Simulation summary

Cr2 Mn1 Si6 (Immm) by DFT-PBE → unit cell volume 213.5 Å³, number of atoms in the cell 18
LuCuHgAs2 (P3m1) by DFT (r2SCAN) → unit cell volume (Z = 1) 109.2 Å³
TiO2 (C2/m) by DFT (r2SCAN) → unit cell volume (Z = 6) 197.3 Å³, volume per atom 10.96 Å³
Cr1 Fe16 Mo3 Rh4 (P-43m) by DFT (r2SCAN) (remark: doubtful) → unit cell volume 305.9 Å³, number of formula units Z 1
Au4 In1 Sr1 (F-43m) by DFT (r2SCAN) → unit cell volume (Z = 4) 511.5 Å³, volume per atom 21.31 Å³
Ac1 In1 Li2 S1 Se3 (Cm) by SCAN+rVV10 → unit cell volume (Z = 2) 384.9 Å³
W3S8O (Cmmm) by GFN1-xTB (tight binding) → unit cell volume 639.6 Å³, number of atoms in the cell 24
Al1 As4 Ga3 (Cm) by GFN1-xTB (tight binding) → unit cell volume (16 atoms) 374.7 Å³, volume per atom 23.42 Å³
Cu4 Sn1 Zn3 (Im-3m) by DFT (r2SCAN) → unit cell volume (16 atoms) 218.4 Å³, volume per atom 13.65 Å³
half-Heusler MgAuSn (F-43m) by SCAN → unit cell volume (Z = 4) 258.7 Å³
Ag2 Al1 Ba4 Zn1 (C2) by MACE-MPA-0 (machine-learned potential) → unit cell volume 1179 Å³, number of formula units Z 4
B6 Ni3 Sc2 (Cmmm) by DFT-PBE → unit cell volume (22 atoms) 213.8 Å³, volume per atom 9.720 Å³
Pt5 Rh1 (P2/m) by hybrid DFT (HSE06) → unit cell volume (6 atoms) 89.21 Å³
Al2 Cu2 S3 Se1 (Pm) by r2SCAN+rVV10 → unit cell volume (8 atoms) 151.3 Å³
As2 B7 Bi3 Sb2 (R3m) by DFT-PBEsol → unit cell volume (hexagonal axes, 42 atoms) 741.2 Å³
Se3 Sn1 Te1 Zr1 (P3m1) by rVV10 → unit cell volume (6 atoms) 169.5 Å³
Ag1 Au2 Cu1 Ni4 Pb8 (C2/m) by r2SCAN+SOC → unit cell volume (Z = 2) 675.0 Å³
Cu3 S4 Ti1 (P-43m) by SOGGA → unit cell volume (8 atoms) 152.4 Å³
Hf1 N3 Zr2 (P-6m2) by DFT (LDA) → unit cell volume (12 atoms) 137.3 Å³, volume per atom 11.44 Å³
Hg2 Pb1 S4 Sn1 (Pmmm) by PET-MAD-S 1.6 (machine-learned potential) → unit cell volume (Z = 1) 186.5 Å³
CuGa3P2Se2 (P-4m2) by r2SCAN+rVV10 → unit cell volume 166.2 Å³, number of formula units Z 1
C3 Nb4 Ti1 (P63/mmc) by DFT-PBEsol → unit cell volume (16 atoms) 207.0 Å³
CoSi2Al6 (P-62m) by SevenNet-0 (machine-learned potential) → unit cell volume (Z = 1) 138.1 Å³, volume per atom 15.35 Å³
Pt2 Sn1 Y2 (P4/mbm) by r2SCAN+SOC → unit cell volume 218.9 Å³, number of atoms in the cell 10